Compound & Symmetry & System & Theory & Remark & Result \\
\hline
C40 niobium digermanide & - & - & DFT-r2SCAN & - & vibrational free energy at 50 K 33 meV atom⁻¹; vibrational free energy at 100 K 30 meV atom⁻¹; vibrational free energy at 200 K 14 meV atom⁻¹; vibrational free energy at 298 K -13 meV atom⁻¹; vibrational free energy at 600 K -138 meV atom⁻¹; vibrational free energy at 1000 K -363 meV atom⁻¹ \\
tetragonal Cu2SnGeP4 & I-4, #82 & - & r2SCAN+D3(BJ) & - & cell volume per atom 19.5 A^3/atom \\
amorphous Hf76Sc14Ta10 oxide & - & - & r2SCAN+rVV10 & a learned potential made the glass & dielectric constant (electronic part) 4.42; total static dielectric constant 20.8 \\
AgCuIn2Se4 & I-42m & - & r2SCAN+rVV10 & - & one-dimensional r.m.s. amplitude of vibration of silver atoms at 298 K 0.186 angstrom; one-dimensional r.m.s. amplitude of vibration of copper atoms at 298 K 0.154 angstrom; one-dimensional r.m.s. amplitude of vibration of indium atoms at 298 K 0.121 angstrom; one-dimensional r.m.s. amplitude of vibration of selenium atoms at 298 K 0.123 angstrom \\
tetragonal YCo2SiP & I4mm, #107 & - & DFT-r2SCAN & - & P 3p orbital occupancy per atom 3.7; centre of gravity of the occupied P 3p states with respect to the Fermi energy -4.91 eV \\
orthorhombic SrCuScS3 & Cmcm, #63 & at T = 600 K & DFT-r2SCAN & - & phonon thermal conductivity along the a axis 2.1 W m-1 K-1; lattice thermal conductivity κ_l in the b direction 1.1 W m-1 K-1; κ_L,c 1.2 W m-1 K-1 \\
orthorhombic LaPt2Au10 & Fmmm, #69 & - & DFT-r2SCAN & - & volume-specific absorption cross-section σ_abs/V of a small sphere in H₂O (400–700 nm) 18 μm²/μm³; volume-specific absorption cross-section σ_abs/V of a small sphere in H₂O (700–1350 nm) 4.9 μm²/μm³ \\
KTmMnTe3 & Cmcm & - & r2SCAN+rVV10 & - & mean atoms-in-molecules (AIM) charge on K 0.82 e; mean atoms-in-molecules (AIM) charge on Tm 1.79 e; mean atoms-in-molecules (AIM) charge on Mn 0.87 e; mean atoms-in-molecules (AIM) charge on Te -1.16 e \\
triclinic CaFeP2O7 & P-1, #2 & - & r2SCAN+U & - & elastic modulus c24 -2.5 GPa; elastic modulus c25 20.5 GPa; elastic modulus c26 31.4 GPa; elastic modulus c34 2.6 GPa; elastic modulus c35 -5.5 GPa; elastic modulus c36 -4.1 GPa \\
rhombohedral BaPbIn2Br6 & R3, #146 & - & r2SCAN+rVV10 & - & energy offset between the first and second valence bands 0.08 eV \\
triclinic Cs6Cd6Te11 & P1, #1 & without spin polarization & r2SCAN+rVV10 & - & cell volume per atom 40.4 A^3/atom \\
C20H14ClN & P-1 & - & r2SCAN+rVV10 & - & distance to the convex hull 202 meV atom⁻¹; cohesive energy per atom 5.37 eV atom⁻¹; D_calc 1.40 g/cc \\
monoclinic RbKCuCl4 & P2_1/m, #11 & - & r2SCAN+U+rVV10 & - & mean Rb Bader volume 27.9 Å^3; mean K Bader volume 20.7 Å^3; mean Cu Bader volume 12.6 Å^3; mean Cl Bader volume 33.1 Å^3 \\
orthorhombic ErCuS2 & Pnma, #62 & Cl_S center, Wyckoff 4c, x = 0.3, y = 0.25, z = 0.26, in the chemical potential limit that most favors the defect & r2SCAN with HSE06 band edges & further charges may be stable & ΔE_f(q = +1) with the Fermi energy at the VBM -0.44 eV; ΔE_f(q = -1) with the Fermi energy at the VBM 4.74 eV; ΔE_f(q = -3) with the Fermi energy at the VBM 10.95 eV \\
orthorhombic Tb3WB7 & Cmcm, #63 & CB electrons & r2SCAN + spin-orbit coupling & The undoped crystal's own electrons and holes change the coefficient by 10 μV/K or more up to 10²¹ per cm³ at 300 K, up to 10²¹ at 600 K and up to 10²¹ at 900 K, and the second set's often at heavier doping and lower temperature too. Those values hang on the overlap, and on giving electrons and holes the same relaxation time. r2SCAN can close a real gap. In the DFT code and without spin-orbit coupling, HSE06 gives these bands no gap & maximum power factor divided by relaxation time at 300 K 5.8 ×10¹⁰ W/(m K² s); maximum power factor divided by relaxation time at 600 K 8.8 ×10¹⁰ W/(m K² s); maximum power factor divided by relaxation time at 900 K 5.4 ×10¹⁰ W/(m K² s) \\
cubic barium hexafluorozirconate & Fm-3m, #225 & - & DFT-r2SCAN & - & optical absorption threshold at 10 per micron 8.085 eV; optical reflectance for 589 nm light 2.584 %; RI at 589 nm 1.383; imaginary refractive index (589 nm) 0.000; RI at 193 nm 1.525; imaginary refractive index (193 nm) 0.000 \\
tetragonal Zr4O5F & P-42m, #111 & - & DFT-r2SCAN & - & rms Fermi velocity 7.33 10⁵ m/s; a-axis plasma energy ħω_p 3.63 eV; b-axis plasma energy ħω_p 3.63 eV; unscreened plasma frequency along c 1.10 eV \\
tetragonal Nb2CrMn5B2 & P4/mbm, #127 & - & DFT-r2SCAN & metallic, and in good metals electrons carry most of the heat & ratio of bulk modulus to shear modulus 1.14; longitudinal speed of sound 6.18 km s⁻¹; transverse wave speed c_T 3.94 km s⁻¹; average acoustic velocity 4.33 km s⁻¹; Debye characteristic temperature 566 K; minimum lattice thermal conductivity 1.5 W m-1 K-1 \\
interface of AlN with Al0.625Ga0.375N, coherently strained to (0001)-oriented AlN & - & - & HSE06 + spin-orbit coupling & - & conduction band offset of Al0.625Ga0.375N with respect to AlN -0.644 eV; calculated band gap E_g of AlN 5.64 eV; calculated band gap E_g of Al0.625Ga0.375N 4.69 eV \\
triclinic SrTi6O13 & P-1, #2 & - & r2SCANh & - & calculated electronic band gap 4.10 eV \\
PdGa2Te4 & I4/m & temperature: 600, bands: hse06, carriers: electrons, doping: 19 & phonons at Γ and the response to a field (r2SCAN) & - & relative permittivity ε_r (static, AMSET input) 13.6; effective polar phonon frequency in energy units 22 meV \\
HgCdO2 & C2/m & Cd on Hg's site, in equilibrium with the phases into which the crystal would decompose & r2SCAN with HSE06 band edges & The perfect crystal gains by a distortion that a defect or a carrier set off in another calculation, so it is probably unstable at 0 K, and these numbers are for the undistorted form & formation energy with the Fermi level at midgap 1.03 eV \\
monoclinic BeZn6S4Te3 & Cm, #8 & v_Zn⁰ center (site 2 of 6), 28-atom host supercell & DFT (LDA) & - & calculated largest eigenvalue gap in the neighborhood of the Fermi level 0.714 eV; calculated HOMO-LUMO gap 0.000 eV \\
monoclinic Rb2PuBr4Cl2 & C2/m, #12 & - & r2SCAN+rVV10 & - & cohesive energy per atom 3.53 eV atom⁻¹; D_calc 4.51 g/cc; formation energy per atom including spin-orbit coupling -2.001 eV atom⁻¹ \\
triclinic Al(C4O4)(OH)·3H2O & P-1, #2 & - & r2SCAN+rVV10 shifted to the HSE06 gap & - & long-wavelength refractive index 1.70; high-frequency dielectric constant 2.89; RI at 589 nm 1.75; long-wavelength refractive-index anisotropy 0.353; Δn at 589 nm 0.405; Abbe number V_d 20 \\
cubic MnIrCoSn & F-43m, #216 & - & WC & - & average DOS within approximately ±0.2 eV of the Fermi level 0.269 states/eV per atom; average Fermi velocity 6.124 10⁵ m/s; spin polarization near E_F 90.47 %; max. atomic spin moment m_s 3.306 μB \\
CeI3Br & Cmcm & - & r2SCAN+rVV10 & - & minimum Ce–Br interatomic distance 2.66 angstrom; minimum Ce–I interatomic distance 2.92 angstrom \\
monoclinic La2Mg3Ru2 & C2/m, #12 & - & DFT-r2SCAN & - & L* value 81; a* coordinate in CIELAB color space 0.00; b* value 1; colour coordinate C* (CIELAB) 1 \\
Pr5Si3N9 & Cmce & - & DFT-r2SCAN & - & Pr 5d orbital occupancy per atom 1.4; occupied Pr 5d band centre relative to the VBM -2.58 eV; Si 3p orbital occupancy per atom 1.1; occupied Si 3p band centre relative to the VBM -4.61 eV; N 2p orbital occupancy per atom 4.3; occupied N 2p band centre relative to the VBM -2.48 eV \\
Tutton's salt Cs2Mn(SO4)2·6H2O & - & - & r2SCAN+U & - & effective mass of holes at 21° to the a-axis 36 mₑ \\
orthorhombic Hf4ZnN2 & Cmcm, #63 & - & DFT-r2SCAN & - & zz component of the Zn electric-field-gradient tensor in its principal axis system 2.90 ×10²¹ V/m²; Zn-site field-gradient asymmetry parameter 0.10; Zn quadrupolar coupling magnitude 8.57 MHz; frequency of the uppermost Zn NQR line 2.56 MHz; zz component of the N electric-field-gradient tensor in its principal axis system -0.92 ×10²¹ V/m²; N-site field-gradient asymmetry parameter 0.83 \\
tetragonal Ag2BeGeS4 & I-4, #82 & - & r2SCAN shifted to the HSE06 gap & - & calculated onset energy in excess of the band gap E_g 0.14 eV; threshold energy for direct absorption of 10 per micrometer 3.34 eV; direct-transition absorption coefficient α(589 nm) 0.00 per μm; ideal solar cell efficiency η (thickness L = 0.5 μm, direct absorption) 7.3 % \\